Simulation summary

| Crystal | Symmetry | Case | Method | Magnetic ions' share of the states at the poorer edge of that gap [%] |
|---|---|---|---|---|
| MnTiO3 | R3c | - | PBEsol+DMFT at 600 K | 2 |
| spinel CoCr2O4 | Fd-3m | - | PBEsol+DMFT at 600 K | 38 |
| rhombohedral MnNbI6 (manganese niobium iodide) | R3 | double counting: following, kelvin: 600 | PBEsol+DMFT at 600 K | 0.0 |